Simulation summary

- PbGe2O6 [P312, trigonal]: r2SCAN cell volume (Z = 1) 94.23 Å³
- Ni6Ca2SiC [R-3m, rhombohedral]: r2SCAN cell volume V (hexagonal axes, 30 atoms) 408.0 Å³